Computed values

r²SCAN run on CaNi2As2 (P-3m1, #164) finished: Fermi-level DOS projected onto Ca 3d orbitals (per eV per Ca atom) = 0.29, Fermi-level DOS projected onto Ni 3d orbitals (per eV per Ni atom) = 0.71, Fermi-level DOS projected onto As 4s orbitals (per eV per As atom) = 0.026, Fermi-level DOS projected onto As 4p orbitals (per eV per As atom) = 0.49
r²SCAN run on NbMo2CrN4 (P3m1, #156), ordered P3m1 structure with 4% unlike-atom pairs finished: density of states within about 0.4 eV of the Fermi energy = 0.539 states/eV per atom, energy relative to the P3m1 ordering with 9% unlike pairs = -2.401 meV atom⁻¹
r²SCAN run on CaHf(BO3)2 (R-3, #148), at a temperature of 600 K finished: frequency at which the normalised accumulated lattice thermal conductivity for 100 nm crystallites reaches 50% = 78 cm-1, frequency at which the normalised accumulated lattice thermal conductivity for 100 nm crystallites reaches 90% = 252 cm-1
GGA-PBEsol run on ordered Cs0.2K0.4Rb0.4F (C2/m, #12) finished: ε(0) = 7.8
r²SCAN with spin–orbit coupling run on ZnF2 (Cmce, #64) finished: spin-splitting energy ΔE (VB) = 0.00 meV, valence-band spin-splitting coefficient α = 0.00 eV Å, spin splitting of the conduction band = 0.00 meV, CB spin-splitting coefficient α = 0.00 eV Å
SevenNet-l3i5 (machine-learned potential) run on KLaSiSe4 (P2_1, #4), neutral Se vacancy (V(Se)) (site 2 of 4), 28-atom cell, μ_i = μ_i(pure element) finished: formation energy E_f = 2.07 eV
r²SCAN run on CsPb3Cu4Cl12 (R32, #155) finished: Curie point temperature = 24 K
GGA-PBEsol run on SrSn3Ti4O12 (Amm2), -1.5% uniaxial strain along [010], other dimensions held finished: calculated direct band gap = 1.151 eV
r²SCAN+U run on K2NiF4-type Sr2MnO4 finished: principal component of the electric field gradient at the strontium site = -1.28 ×10²¹ V/m², EFG asymmetry (Sr) = 0.01, abs(C_Q) for Sr = 9.42 MHz, highest NQR transition frequency for Sr = 1.57 MHz, principal component of the electric field gradient at the manganese site = -3.67 ×10²¹ V/m², EFG asymmetry (Mn) = 0.00
r²SCAN run on Bi2ZnO6 (P4_2/mnm, #136) finished: net spin moment = 0.00 μ_B/atom
r²SCAN with HSE06 band edges run on ordered Sc0.125Ga0.875N (Cm, #8), O-on-N substitution (O(N)), Wyckoff 2a (0.76, 0, 0.65), at the chemical potential limit that most favors the defect finished: defect formation energy ΔH_D,q (q = +1, E_F = E_V) = -1.65 eV, defect formation energy ΔH_D,q (q = 0, E_F = E_V) = 1.71 eV, defect formation energy ΔH_D,q (q = -1, E_F = E_V) = 5.89 eV
r²SCAN run on SrCa2 (Immm, #71) finished: shear modulus G = 7.9 GPa, modulus of elasticity = 20.3 GPa, ν = 0.28, density = 1.96 g/cm³, bulk modulus (K) = 15.6 GPa, universal anisotropic index = 3.3
GGA-PBEsol run on BaCa2Zn11 (Immm, #71), +2.25% [001]/[100] shear strain finished: density of states within about 0.4 eV of the Fermi energy = 0.359 states/eV per atom, ΔE vs. the undeformed cell = 0.684 meV atom⁻¹, shearing stress (τ) = 0.515 GPa
r²SCAN run on Gd4GeO8 (Pnma, #62), at a temperature of 600 K finished: cubic force at classical thermal amplitudes (% of harmonic) = 21, four-phonon percentage of the total scattering rate of heat-carrying phonons = 29, percentage contribution of tunneling to thermal conductivity = 39
GAM run on NpSi3 (P4/mmm, #123), Hf-on-Np substitution (Hf(Np)), 1-in-8 replacement (remark: doubtful) finished: substitution energy E_sub = 1.36 eV
r²SCAN+rVV10 shifted to the HSE06 gap run on Sb2TeSe2 (R-3m, #166) finished: n_∞ = 5.34, high-frequency dielectric constant ε_∞ = 28.5, index of refraction at 589 nm = 5.91, birefringence Δn at long wavelengths = 0.353, double refraction for 589 nm light = 1.595, direct absorption onset at α = 1 μm⁻¹ = 0.82 eV